monoclinic Nb3TeSe8 (C2/m) was studied in r2SCAN+D3(BJ), where its formation energy from the elements equals -0.65 eV atom⁻¹. Within DFT-LDA, trigonal GaAlAs2 (P3m1) is found to have a formation energy from the elements of -0.38 eV atom⁻¹. Within DFT (r2SCAN), orthorhombic ZrNiGe (Pnma) is found to have a formation energy from the elements of -0.82 eV atom⁻¹. Within r2SCAN+rVV10, triclinic TcCl2F5 (P-1) is found to have a formation energy from the elements of -1.72 eV atom⁻¹. triclinic Ni3Cu2P8 (P-1) was studied in DFT (r2SCAN), where its formation energy from the elements equals -0.18 eV atom⁻¹. Within DFT-LDA, hexagonal TaNbCN (P6_3mc) is found to have a formation energy from the elements of -1.19 eV atom⁻¹. Within r2SCAN+U, Y4Cr2NbSbO14 (C2/m) is found to have a formation energy from the elements of -3.06 eV atom⁻¹. Within DFT-LDA, orthorhombic K2CuCl (Cmcm) is found to have a formation energy from the elements of -0.87 eV atom⁻¹.